First-principles data

brownmillerite-type In₂Sr₂O₅
functional: MACE-MPA-0 (machine-learned potential)
cell volume V (Z = 4): 581.9 Å³

Ru₂WTi₃ (P4/mmm)
functional: r²SCAN+SOC
cell volume V: 89.41 Å³
number of atoms in the cell: 6

AlGaP2 (R3m)
functional: GFN1-xTB (tight binding)
cell volume V (hexagonal axes): 263.1 Å³
number of formula units Z: 3

ordered NbW₀.₅Mo₁.₅ (Cmm2)
functional: SevenNet-l3i5 (machine-learned potential)
cell volume V: 199.3 Å³
number of atoms in the cell: 12
volume per atom: 16.61 Å³

MoTi₂Ge₂ (C2/m)
functional: DFT-HSE06
cell volume V: 161.3 Å³
number of formula units Z: 2

Zr₃N (Im-3)
functional: DFT-r2SCAN
cell volume V (32 atoms): 602.2 Å³

ordered ZnS₀.₅Se₀.₅ (Cm)
functional: DFT-PBE
cell volume V (24 atoms): 521.8 Å³

Zr7GeO16 (P1)
functional: DFT-r2SCAN
cell volume V (24 atoms): 278.2 Å³

wurtzite gallium mononitride
functional: LAK
cell volume V (Z = 2): 47.08 Å³

W₃Sr (P2₁/m)
functional: DFT-r2SCAN
cell volume V: 340.8 Å³
number of formula units Z: 4

caesium lead chloride (P6₃mc)
functional: r²SCAN+rVV10
cell volume V: 347.1 Å³
number of atoms in the cell: 10

AlCu₃Ni₃Pt (R3m)
functional: DFT-HSE06
cell volume V (hexagonal axes, Z = 3): 287.6 Å³

Hg₄PbSe₅ (Imm2)
functional: MACE-MPA-0 (machine-learned potential)
cell volume V (20 atoms): 658.9 Å³

Ba3Fe2ZrO8 (P-3m1)
functional: r²SCAN+U
cell volume V: 224.3 Å³
number of atoms in the cell: 14
volume per atom: 16.02 Å³

Y3Os2O10 (P-1)
functional: DFT-r2SCAN
cell volume V: 177.9 Å³
number of formula units Z: 1

Sc₁₁Cu₁₂BiSr₁₂Se₃₆ (C2/m)
functional: DFT-r2SCAN
cell volume V (144 atoms): 3303 Å³
volume per atom: 22.94 Å³

Sb₂O₂S (C2/c)
functional: DFT-PBEsol
cell volume V (20 atoms): 371.4 Å³

GdSmO₂Se (P3m1)
functional: DFT-r2SCAN
cell volume V: 91.65 Å³
number of formula units Z: 1

ErRu2GaC (Cmcm)
functional: PET-OMat-S (machine-learned potential)
cell volume V: 314.0 Å³
number of formula units Z: 4
volume per atom: 15.70 Å³

C₇H₃ClN₂O₂ (P-1)
functional: r²SCAN+D3(BJ)-ATM
cell volume V (Z = 2): 368.5 Å³

CoFe₃P₂ (Pmc2₁)
functional: DFT-r2SCAN
cell volume V (12 atoms): 131.4 Å³

MgZr2Sn (I4/mmm)
functional: DFT-r2SCAN
cell volume V (8 atoms): 173.4 Å³

rutile tungsten(IV) oxide
functional: rev-vdW-DF2
cell volume V (Z = 2): 67.12 Å³

Sn₄AgAuPd₂ (P-3m1)
functional: DFT-PBEsol
cell volume V: 167.5 Å³
number of atoms in the cell: 8